When NaBeCrSe3 (sodium beryllium chromium selenide) (space group Cmcm) is calculated with r2SCAN meta-GGA, the energy above the hull (EAH) is 64 meV atom⁻¹, the cohesive energy (E_coh) is 3.64 eV per atom and the density is 4.40 g cm⁻³.
We ran r2SCAN+rVV10 on KSc3Te5 (potassium scandium telluride) (space group C2/m) and found that its energy above the hull (EAH) is 4 meV atom⁻¹, its cohesive energy (E_coh) is 4.36 eV per atom, its density is 4.71 g cm⁻³ and its spin-orbit-corrected formation energy per atom is -1.449 eV per atom.